When GaHf₄C₂Se [P6̄m2] is calculated with SG4, the DOS within ~0.4 eV of EF is 0.250 states/eV per atom.
When Zn₆Au₂CuNb₃ [Cmmm] is calculated with HISS+SOC, the DOS within ~0.4 eV of EF is 0.302 states/eV per atom.
We ran SOGGA on AuPtAg₁₀ [Fmmm] (under biaxial strain of +3% in the (100) plane) and found that its DOS within ~0.4 eV of EF is 0.285 states/eV per atom and its mean in-plane normal stress in the tension-positive convention is 5.961 GPa.
We ran TM on GaRuMn₂ [P4/mmm] (at 8 GPa) and found that its DOS within ~0.4 eV of EF is 0.631 states/eV per atom and its maximum atom-resolved spin moment is 3.058 μ_B.
When a neutral Ru antisite on the Zr site (14-fold site) in RuZr₆Te₂ [P31m] (27 atoms/cell) is calculated with DFT-PBEsol, the DOS within ~0.4 eV of EF is 0.805 states/eV per atom.
When a neutral O vacancy (next to 1 Fe) in YFe2O4 [C2/m] (28-atom cell) is calculated with DFT-PBEsol (remark: doubtful: a label or description may not fit the structure that was computed), the DOS within ~0.4 eV of EF is 0.527 states/eV per atom, the spin polarisation in the vicinity of the Fermi level is -8.50 %, the M_tot per cell is 0.461 μ_B and the maximum atom-resolved spin moment is 3.355 μ_B.
We ran vdW-DF2 on C54 titanium disilicide [Fddd] and found that its DOS within ~0.4 eV of EF is 0.372 states/eV per atom.
We ran DFT-r2SCAN on Sc₃P₂Bi [P6₃/mmc] and found that its DOS within ~0.4 eV of EF is 0.359 states/eV per atom.
When Zn substituting for Pd (site 2 of 4) in Bi₂Pd₉Pt [P4/mmm] (site fraction 1/18) is calculated with DFT-PBEsol, the DOS within ~0.4 eV of EF is 0.805 states/eV per atom.
When auricupride (Cu₃Au) is calculated with OFR2, the DOS within ~0.4 eV of EF is 0.285 states/eV per atom.
When ZnAg₄Sr₂Ge₃ [P4̄m2] is calculated with DFT-PBEsol, the DOS within ~0.4 eV of EF is 0.438 states/eV per atom.
We ran DFT-PBEsol on Ir substituting for Pt (site 2 of 2) in Ga₂Pt₂FeMnTi₂ [P4̄m2] (site fraction 1/8) and found that its DOS within ~0.4 eV of EF is 0.397 states/eV per atom, its spin polarisation in the vicinity of the Fermi level is 27.10 %, its M_tot per cell is 3.079 μ_B and its maximum atom-resolved spin moment is 1.151 μ_B.